Calculated properties

rVV10 run on In2SeS (Imm2) finished: cell volume = 933.6 Å³, number of formula units Z = 8
r2SCAN+D3(BJ) run on AuBr (Fm-3m) finished: unit cell volume (Z = 4) = 187.8 Å³
vdW-DF-cx run on cotunnite-type strontium hydride (Pnma) finished: cell volume = 173.8 Å³, number of formula units Z = 4
DFT (r2SCAN) run on ZrNiSb (Pnma) finished: cell volume V = 213.6 Å³, number of atoms in the cell = 12, volume per atom = 17.80 Å³
DFT (PBEsol) run on La₄Zn₃Cu (Pmm2) finished: volume of the unit cell (Z = 1) = 197.6 Å³
PBE+D3(BJ) run on HfSnS2Se2 (P3m1) finished: unit-cell volume = 142.5 Å³, number of formula units Z = 1
hybrid DFT (HSE06) run on CdBe₅Se₆ (P31m) finished: cell volume V (12 atoms) = 224.2 Å³, volume per atom = 18.68 Å³
hybrid DFT (HSE06) run on AgAlS2 (P3m1) finished: unit cell volume (Z = 1) = 73.55 Å³, volume per atom = 18.39 Å³